We ran r2SCAN on Sr<sub>2</sub>Cu<sub>4</sub>GeSb<sub>3</sub> (#115) and found that its absorption cross section per unit volume of a small sphere in water from 400 to 700 nm is 15 μm²/μm³ and its absorption cross section per unit volume of a small sphere in water from 700 to 1350 nm is 9.1 μm²/μm³.
We ran r2SCAN+rVV10 on Ta<sub>3</sub>S<sub>2</sub> (#139) and found that its absorption cross section per unit volume of a small sphere in water from 400 to 700 nm is 19 μm²/μm³ and its absorption cross section per unit volume of a small sphere in water from 700 to 1350 nm is 4.8 μm²/μm³.
We ran r2SCAN on MoRu<sub>2</sub>Zn (#225) and found that its absorption cross section per unit volume of a small sphere in water from 400 to 700 nm is 4.8 μm²/μm³ and its absorption cross section per unit volume of a small sphere in water from 700 to 1350 nm is 1.7 μm²/μm³.
We ran r2SCAN on La4RuAg2 (C2/m) and found that its absorption cross section per unit volume of a small sphere in water from 400 to 700 nm is 19 μm²/μm³ and its absorption cross section per unit volume of a small sphere in water from 700 to 1350 nm is 5.9 μm²/μm³.
When LaNi<sub>2</sub>Al (#194) is calculated with r2SCAN, the absorption cross section per unit volume of a small sphere in water from 400 to 700 nm is 19 μm²/μm³ and the absorption cross section per unit volume of a small sphere in water from 700 to 1350 nm is 6.0 μm²/μm³.
We ran r2SCAN on Hf<sub>2</sub>RhGa<sub>2</sub> (#12) and found that its absorption cross section per unit volume of a small sphere in water from 400 to 700 nm is 18 μm²/μm³ and its absorption cross section per unit volume of a small sphere in water from 700 to 1350 nm is 4.7 μm²/μm³.
When BaMg9Al3 (C2/m) is calculated with r2SCAN, the absorption cross section per unit volume of a small sphere in water from 400 to 700 nm is 9.6 μm²/μm³ and the absorption cross section per unit volume of a small sphere in water from 700 to 1350 nm is 2.4 μm²/μm³.
We ran r2SCAN on HfMoAs<sub>4</sub> (#8) and found that its absorption cross section per unit volume of a small sphere in water from 400 to 700 nm is 7.7 μm²/μm³ and its absorption cross section per unit volume of a small sphere in water from 700 to 1350 nm is 2.5 μm²/μm³.
We ran r2SCAN on MgPtAu<sub>2</sub> (#123) and found that its absorption cross section per unit volume of a small sphere in water from 400 to 700 nm is 18 μm²/μm³ and its absorption cross section per unit volume of a small sphere in water from 700 to 1350 nm is 4.0 μm²/μm³.
We ran r2SCAN on PtAu2Zn3 (P4/mmm) and found that its absorption cross section per unit volume of a small sphere in water from 400 to 700 nm is 24 μm²/μm³ and its absorption cross section per unit volume of a small sphere in water from 700 to 1350 nm is 1.7 μm²/μm³.
We ran r2SCAN on ScMgNi (Cmcm) and found that its absorption cross section per unit volume of a small sphere in water from 400 to 700 nm is 20 μm²/μm³ and its absorption cross section per unit volume of a small sphere in water from 700 to 1350 nm is 4.7 μm²/μm³.
We ran r2SCAN+rVV10 on LaYSbTe (#160) and found that its absorption cross section per unit volume of a small sphere in water from 400 to 700 nm is 11 μm²/μm³ and its absorption cross section per unit volume of a small sphere in water from 700 to 1350 nm is 16 μm²/μm³.
We ran r2SCAN on NiAgSb<sub>2</sub> (#164) and found that its absorption cross section per unit volume of a small sphere in water from 400 to 700 nm is 15 μm²/μm³ and its absorption cross section per unit volume of a small sphere in water from 700 to 1350 nm is 3.8 μm²/μm³.
We ran r2SCAN+U on Ba<sub>2</sub>LaFe<sub>2</sub>O<sub>7</sub> (#139) and found that its absorption cross section per unit volume of a small sphere in water from 400 to 700 nm is 5.4 μm²/μm³ and its absorption cross section per unit volume of a small sphere in water from 700 to 1350 nm is 10 μm²/μm³.
When LaNi<sub>4</sub>Au (#216) is calculated with r2SCAN, the absorption cross section per unit volume of a small sphere in water from 400 to 700 nm is 19 μm²/μm³ and the absorption cross section per unit volume of a small sphere in water from 700 to 1350 nm is 3.8 μm²/μm³.
We ran r2SCAN on Sr2Pd12P7 (P-3) and found that its absorption cross section per unit volume of a small sphere in water from 400 to 700 nm is 24 μm²/μm³ and its absorption cross section per unit volume of a small sphere in water from 700 to 1350 nm is 5.6 μm²/μm³.